Simulation summary

We ran r²SCAN on Ga1 S5 Sc1 Sr2 [Cmc2_1] and found that its refractive indices for light polarised (along a) is 2.386, its refractive indices for light polarised (along b) is 2.284 and its refractive indices for light polarised (along c) is 2.277.
We ran r²SCAN on Mo3 S6 Se2 W1 [P3m1] and found that its refractive indices for light polarised (across c) is 3.845 and its refractive indices for light polarised (along c) is 2.437.
When AgZn3GaS5 [P1] is calculated with r²SCAN, the refractive indices for light polarised (at θ = 65° from z and φ = 92° from x) is 2.376, the refractive indices for light polarised (at θ = 25° from z and φ = −83° from x) is 2.380 and the refractive indices for light polarised (at θ = 88° from z and φ = −177° from x) is 2.404.
We ran r²SCAN on K3Cu(CN)4 (potassium tetracyanidocuprate(I)) [R3c] and found that its refractive indices for light polarised (across c) is 1.580 and its refractive indices for light polarised (along c) is 1.571. Measurements on it find a refractive index of 1.5215 (at 589 nm, in the basal plane) and a refractive index of 1.519 (at 589 nm, along c).
When LiBF4 [P3121] is calculated with r²SCAN, the refractive indices for light polarised (across c) is 1.296 and the refractive indices for light polarised (along c) is 1.299.
We ran r2SCAN and r2SCAN+rVV10 on Se3 Te1 W2 [P3m1] and found that its refractive indices for light polarised (across c) is 3.937 and its refractive indices for light polarised (along c) is 2.606.
We ran r²SCAN on Cu4 La4 O4 S3 Se1 [P4mm] and found that its refractive indices for light polarised (across c) is 2.667 and its refractive indices for light polarised (along c) is 2.464.